[r²SCAN] orthorhombic PdZrP (Pnma) (remark: metallic, and in good metals electrons carry most of the heat): bulk over shear modulus = 2.40, longitudinal sound speed = 5.86 km/s, transverse sound speed = 3.03 km/s, mean sound speed = 3.40 km/s, Debye temperature = 402 K, minimum lattice thermal conductivity = 1.0 W/(m K)
[r²SCAN+rVV10] P2/c YTaO4(001) on Cm InGa3N4(010) [wurtzite (11-20)]: work of separation = 2.35 J/m², shortest distance across = 1.90 Å, interface dipole = 0.74 eV
[r²SCAN] orthorhombic InAg2F5 (Cmcm): energy above hull = 59 meV/atom, cohesive energy = 3.52 eV/atom, density = 5.11 g/cm³
[r²SCAN] monoclinic Ca3N2 (C2/m): electron Frohlich coupling = 1.18, electron polaron binding = 63 meV, electron polaron mass = 0.39 m_e, hole Frohlich coupling = 2.89, hole polaron binding = 159 meV, hole polaron mass = 3.5 m_e
[GGA-PBEsol] DyRu4B4 (I41/acd): superconducting gap without 4f moments = 1.0 meV, gap spread without 4f moments = 32 %, London penetration depth without 4f moments = 110 nm, coherence length without 4f moments = 19 nm, Sommerfeld coefficient with phonon enhancement = 32 mJ/(K² mol of formula units), states of both spins at Fermi level = 0.87 per eV per atom
[r²SCAN] orthorhombic MnGdKSe3 (Cmcm): Curie Weiss temperature = -153 K
[r²SCAN] hexagonal Ta3AlS6 (P63/mcm): quadrupole coupling size (S) = 7.16 MHz, highest NQR line (S) = 3.61 MHz
[r²SCAN+rVV10] C8H4N4O2Pb (C2221) (remark: has imaginary modes): most imaginary phonon frequency = -19 cm-1, highest phonon frequency = 3173 cm-1
[r²SCAN] orthorhombic Ba3H5Br (Cmcm): hole mass (along a) = 0.64 m_e, hole mass (along c) = 0.98 m_e, hole mass (along b) = 4.9 m_e
[HSE] monoclinic MgCo3P4O14 (P21/c): theoretical least direct gap = 4.36 eV
[r²SCAN+rVV10] cubic BeS (110) with a rhombohedral PtCoO2 (01-12) overlayer: shortest distance across = 1.59 Å, interface dipole = 0.03 eV
[LDA] hexagonal InFeO3 (P63/mmc), at 3 GPa (remark: not the ground state): theoretical band gap = 0.0 eV
[r²SCAN+SOC] orthorhombic Cr4HfSc (F222): magnetic anisotropy constant = 2.33 MJ/m³, magnetic anisotropy energy = 0.37 meV per magnetic atom
[r²SCAN] K6U5V2O23 (P21/c): energy above hull = 0.0 meV/atom, cohesive energy = 5.95 eV/atom, density = 5.16 g/cm³, formation energy with spin-orbit coupling = -3.000 eV/atom
[r²SCAN] Y2Ru5B4 (Fmmm): elastic constant (C44) = 69.5 GPa, elastic constant (C55) = 94.9 GPa, elastic constant (C66) = 55.9 GPa
[r²SCAN] monoclinic Ga3Co2Ca2 (C2/m): plasma frequency = 2.69 eV, rms Fermi velocity = 3.33 ×10⁵ m/s, resistivity times mean free path = 24.6 ×10⁻¹⁶ Ω m², lowest plasma frequency = 1.87 eV, highest plasma frequency = 3.59 eV, resistivity times mean free path along best axis = 14.6 ×10⁻¹⁶ Ω m²
[r²SCAN] tetragonal Ga3NiCa (I4mm): field gradient Vzz (Ca) = 1.69 ×10²¹ V/m², field gradient's asymmetry (Ca) = 0.00, quadrupole coupling size (Ca) = 1.67 MHz, highest NQR line (Ca) = 0.357 MHz
[r²SCAN] TiRhIn (P-62m): field gradient Vzz (Ti) = 1.17 ×10²¹ V/m², field gradient's asymmetry (Ti) = 0.97, quadrupole coupling size (Ti) = 6.98 MHz, highest NQR line (Ti) = 1.34 MHz, field gradient Vzz (In) = 12.8 ×10²¹ V/m², field gradient's asymmetry (In) = 0.37
[r²SCAN+rVV10] tetragonal PdCs2H4 (P42/mnm): electron mass (in the ab plane) = 2.6 m_e, electron mass (along c) = 0.59 m_e
[r²SCAN+rVV10] alpha-V2O5 (Pmmn), at 600 K: lattice thermal conductivity within one 100 nm grain (a) = 4.9 W/(m K), lattice thermal conductivity within one 100 nm grain (b) = 2.8 W/(m K), lattice thermal conductivity within one 100 nm grain (c) = 1.9 W/(m K)
[HSE] hexagonal Mn3Mg2O8 (P63mc): formation energy = -2.0 eV/atom
[r²SCAN+SOC] Co4Al (I4/m): spin magnetisation = 1.34 T
[r²SCAN] monoclinic Au2Sr2Ba (P21/m): unscreened plasma energy of free electrons = 2.63 eV, least unscreened plasma energy over polarisations = 2.23 eV, lowest plasmon = 7.49 eV, plasmonic quality −ε1/ε2 at 633 nm = 0.86, sunlight absorbed by an opaque piece = 41 %, daylight through a 10 nm film = 50 %
[rSCAN] orthorhombic AlSnF5 (Immm): theoretical smallest direct gap = 4.560 eV